DFT results

According to DFT (r2SCAN), Y3Ga7Al2 in Cmmm has a colour CIELAB (L*) of 83, a colour CIELAB (a*) of 0.00, a colour CIELAB (b*) of 0.00 and a colour CIELAB (C*) of 1.
According to DFT (r2SCAN), Zn4TlP3 in R-3m has a colour CIELAB (L*) of 70, a colour CIELAB (a*) of 1, a colour CIELAB (b*) of -7 and a colour CIELAB (C*) of 7.